We ran r²SCAN+U on Fe5Sn(PO4)6 (R3) and found that its depth of the other spin channel's band edge below the valence band maximum is 1.07 eV and its energy of the other spin channel's band edge above the conduction band minimum is 1.03 eV.
We ran r²SCAN+U on KZnPuBr6 (P-31c) and found that its depth of the other spin channel's band edge below the valence band maximum is 1.05 eV and its energy of the other spin channel's band edge above the conduction band minimum is 1.21 eV.
When CuMg30VO32 (Pmmm) is calculated with r²SCAN+U, the depth of the other spin channel's band edge below the valence band maximum is 0.02 eV and the energy of the other spin channel's band edge above the conduction band minimum is 1.22 eV.
When (NH4)2Fe(SO4)2·6H2O (P21/c) is calculated with r²SCAN+U+rVV10, the depth of the other spin channel's band edge below the valence band maximum is 1.40 eV and the energy of the other spin channel's band edge above the conduction band minimum is 0.03 eV.
We ran r²SCAN+rVV10 on C24H22Cl2CoN6O2 (P-1) and found that its depth of the other spin channel's band edge below the valence band maximum is 0.32 eV and its energy of the other spin channel's band edge above the conduction band minimum is 0.53 eV.
We ran DFT-r2SCAN on LaGdV2O8 (I-4m2) and found that its depth of the other spin channel's band edge below the valence band maximum is 0.02 eV and its energy of the other spin channel's band edge above the conduction band minimum is 0.07 eV.
We ran r²SCAN+U on Ni2CrV3(PO4)6 (P1) and found that its depth of the other spin channel's band edge below the valence band maximum is 1.76 eV and its energy of the other spin channel's band edge above the conduction band minimum is 0.98 eV.
When (C4N4S4Cl2)(PF6) (C2/c) is calculated with r²SCAN+rVV10, the depth of the other spin channel's band edge below the valence band maximum is 1.01 eV and the energy of the other spin channel's band edge above the conduction band minimum is 1.14 eV.
When CuNiRhF6 (P42nm) is calculated with r²SCAN+U, the depth of the other spin channel's band edge below the valence band maximum is 0.66 eV and the energy of the other spin channel's band edge above the conduction band minimum is 0.57 eV.
When Tl2Mn(SO4)2·6H2O (P21/c) is calculated with r²SCAN+U+rVV10, the depth of the other spin channel's band edge below the valence band maximum is 1.22 eV and the energy of the other spin channel's band edge above the conduction band minimum is 0.00 eV.
When Li2ScNpTe4 (P2/m) is calculated with r²SCAN+rVV10, the depth of the other spin channel's band edge below the valence band maximum is 0.87 eV and the energy of the other spin channel's band edge above the conduction band minimum is 0.20 eV.
We ran r²SCAN+U on K2CuPu3O12 (P-1) and found that its depth of the other spin channel's band edge below the valence band maximum is 0.39 eV and its energy of the other spin channel's band edge above the conduction band minimum is 0.27 eV.